formula & symmetry & method & result \\
\hline
C$_{28}$H$_{16}$N$_{10}$NiS$_{4}$ & I-4 & r2SCAN+rVV10 & conventional cell volume 1344 Å³; number of formula units Z 2 \\
TaRhAl & Imma & GAM & cell volume V 183.7 Å³; number of formula units Z 4 \\
Ag$_{3}$AsO$_{4}$ & P-43n & r²SCAN & conventional cell volume 231.4 Å³; number of formula units Z 2; volume per atom 14.46 Å³ \\
WSn2Se6 & P-6m2 & rev-vdW-DF2 & conventional cell volume (9 atoms) 222.9 Å³ \\